Simulation summary

At the a calculation of effective masses (r2SCAN on HSE06's structure, without spin-orbit coupling) level, CuScS2 [#156] shows an average hole effective mass (r2SCAN) of 1.02 m_e, a m*_DOS,e of 2.31 m_e, a smallest principal value of the conduction-band effective mass tensor of 0.84 m_e, an electron effective mass in the heaviest direction of 1.05 m_e, an energy of the next band above the CBM at the same k-point, relative to the CBM of 1.64 eV and a density of states effective mass of holes mdh of 1.80 m_e.

At the a calculation of effective masses (r2SCAN on HSE06's structure, without spin-orbit coupling) level, Rb2PbO3 [#36] shows an average hole effective mass (r2SCAN) of 5.26 m_e, a m*_DOS,e of 0.49 m_e, a smallest principal value of the conduction-band effective mass tensor of 0.37 m_e, an electron effective mass in the heaviest direction of 0.60 m_e, an energy of the next band above the CBM at the same k-point, relative to the CBM of 2.17 eV and a density of states effective mass of holes mdh of 13.51 m_e.

At the a calculation of effective masses (r2SCAN on HSE06's structure, without spin-orbit coupling) level, Ba2TaSbO6 [R3] shows an average hole effective mass (r2SCAN) of 0.91 m_e, a m*_DOS,e of 1.25 m_e, a smallest principal value of the conduction-band effective mass tensor of 0.98 m_e, an electron effective mass in the heaviest direction of 1.55 m_e, an energy of the next band above the CBM at the same k-point, relative to the CBM of 0.33 eV and a density of states effective mass of holes mdh of 0.91 m_e.

According to a calculation of effective masses (r2SCAN on HSE06's structure, without spin-orbit coupling), lead titanate [#38] has an average hole effective mass (r2SCAN) of 0.53 m_e, a m*_DOS,e of 1.10 m_e, a smallest principal value of the conduction-band effective mass tensor of 0.65 m_e, an electron effective mass in the heaviest direction of 1.73 m_e, an energy of the next band above the CBM at the same k-point, relative to the CBM of 0.57 eV and a density of states effective mass of holes mdh of 0.58 m_e.

According to a calculation of effective masses (r2SCAN on HSE06's structure, without spin-orbit coupling), InTiO3 [#162] has an average hole effective mass (r2SCAN) of 0.72 m_e, a m*_DOS,e of 4.30 m_e, a smallest principal value of the conduction-band effective mass tensor of 0.87 m_e, an electron effective mass in the heaviest direction of 1.82 m_e, an energy of the next band above the CBM at the same k-point, relative to the CBM of 0.52 eV and a density of states effective mass of holes mdh of 1.06 m_e.

According to a calculation of effective masses (r2SCAN on HSE06's structure, without spin-orbit coupling), PbGeO3 [R-3] has an average hole effective mass (r2SCAN) of 1.09 m_e, a m*_DOS,e of 2.61 m_e, a smallest principal value of the conduction-band effective mass tensor of 0.83 m_e, an electron effective mass in the heaviest direction of 0.86 m_e, an energy of the next band above the CBM at the same k-point, relative to the CBM of 1.00 eV and a density of states effective mass of holes mdh of 1.21 m_e.

At the DFT-r2SCAN level, LuInS2 [#166] shows an average hole effective mass (r2SCAN) of 0.31 m_e, a m*_DOS,e of 1.91 m_e, a smallest principal value of the conduction-band effective mass tensor of 0.68 m_e, an electron effective mass in the heaviest direction of 0.99 m_e, an energy of the next band above the CBM at the same k-point, relative to the CBM of 0.52 eV and a density of states effective mass of holes mdh of 0.38 m_e.

According to a calculation of effective masses (r2SCAN on HSE06's structure, without spin-orbit coupling), Mg4ZnO5 [#139] has an average hole effective mass (r2SCAN) of 0.87 m_e, a m*_DOS,e of 0.39 m_e, a smallest principal value of the conduction-band effective mass tensor of 0.36 m_e, an electron effective mass in the heaviest direction of 0.48 m_e, an energy of the next band above the CBM at the same k-point, relative to the CBM of 2.77 eV and a density of states effective mass of holes mdh of 2.96 m_e.